DFT (r2SCAN) run on RhSbSe (P213) finished: Pugh ratio (K/G) = 1.63, compressional wave velocity = 5.16 km/s, S-wave velocity VS = 3.00 km/s, average sound speed v_avg = 3.33 km/s, Debye temperature (ΘD) = 364 K, κL,min = 0.84 W/(m·K)
DFT (r2SCAN) run on vanadium gallium nitride V3GaN (Cmcm, No. 63) (remark: metallic, and in good metals electrons carry most of the heat) finished: Pugh ratio (K/G) = 1.65, compressional wave velocity = 6.54 km/s, S-wave velocity VS = 3.79 km/s, average sound speed v_avg = 4.21 km/s, Debye temperature (ΘD) = 549 K, κL,min = 1.5 W/(m·K)
DFT (r2SCAN) run on SrMgSn(PO4)2 (P-1, No. 2) finished: Pugh ratio (K/G) = 1.53, compressional wave velocity = 4.24 km/s, S-wave velocity VS = 2.51 km/s, average sound speed v_avg = 2.78 km/s, Debye temperature (ΘD) = 338 K, κL,min = 0.86 W/(m·K)
DFT (r2SCAN) run on lithium tantalum niobium oxide Li4TaNb3O12 (R3, No. 146) finished: Pugh ratio (K/G) = 1.66, compressional wave velocity = 6.38 km/s, S-wave velocity VS = 3.68 km/s, average sound speed v_avg = 4.09 km/s, Debye temperature (ΘD) = 555 K, κL,min = 1.6 W/(m·K)
DFT (r2SCAN) run on ordered Ba0.75Sr0.25Zn (P4/mmm, No. 123) (remark: metallic, and in good metals electrons carry most of the heat) finished: Pugh ratio (K/G) = 1.47, compressional wave velocity = 3.09 km/s, S-wave velocity VS = 1.85 km/s, average sound speed v_avg = 2.04 km/s, Debye temperature (ΘD) = 190 K, κL,min = 0.37 W/(m·K)
r2SCAN+rVV10 run on zinc gallium telluride Zn3Ga2Te6 (C2, No. 5) finished: Pugh ratio (K/G) = 1.77, compressional wave velocity = 3.57 km/s, S-wave velocity VS = 2.03 km/s, average sound speed v_avg = 2.25 km/s, Debye temperature (ΘD) = 218 K, κL,min = 0.45 W/(m·K)
DFT (r2SCAN) run on lanthanum magnesium tantalum nitride LaMg2TaN4 (Pmn21, No. 31) finished: Pugh ratio (K/G) = 2.63, compressional wave velocity = 5.45 km/s, S-wave velocity VS = 2.74 km/s, average sound speed v_avg = 3.07 km/s, Debye temperature (ΘD) = 370 K, κL,min = 1.0 W/(m·K)
DFT (r2SCAN) run on scandium palladium antimonide ScPd4Sb (C2/m, No. 12) (remark: metallic, and in good metals electrons carry most of the heat) finished: Pugh ratio (K/G) = 4.70, compressional wave velocity = 4.38 km/s, S-wave velocity VS = 1.78 km/s, average sound speed v_avg = 2.02 km/s, Debye temperature (ΘD) = 236 K, κL,min = 0.68 W/(m·K)
DFT (r2SCAN) run on intermetallic Ti3Ni4In (P4/mmm, No. 123) (remark: metallic, and in good metals electrons carry most of the heat) finished: Pugh ratio (K/G) = 3.35, compressional wave velocity = 5.53 km/s, S-wave velocity VS = 2.55 km/s, average sound speed v_avg = 2.88 km/s, Debye temperature (ΘD) = 357 K, κL,min = 1.0 W/(m·K)
DFT (r2SCAN) run on VCrIrSi (F-43m) (remark: metallic, and in good metals electrons carry most of the heat) finished: Pugh ratio (K/G) = 2.44, compressional wave velocity = 6.27 km/s, S-wave velocity VS = 3.23 km/s, average sound speed v_avg = 3.61 km/s, Debye temperature (ΘD) = 464 K, κL,min = 1.3 W/(m·K)
DFT (r2SCAN) run on barium yttrium copper sulfide BaYCuS3 (Cmcm, No. 63) finished: Pugh ratio (K/G) = 1.89, compressional wave velocity = 4.65 km/s, S-wave velocity VS = 2.59 km/s, average sound speed v_avg = 2.88 km/s, Debye temperature (ΘD) = 301 K, κL,min = 0.67 W/(m·K)
DFT (r2SCAN) run on aluminum tantalum nitride AlTa7N8 (Fm-3m, No. 225) (remark: metallic, and in good metals electrons carry most of the heat) finished: Pugh ratio (K/G) = 2.62, compressional wave velocity = 6.02 km/s, S-wave velocity VS = 3.02 km/s, average sound speed v_avg = 3.39 km/s, Debye temperature (ΘD) = 463 K, κL,min = 1.4 W/(m·K)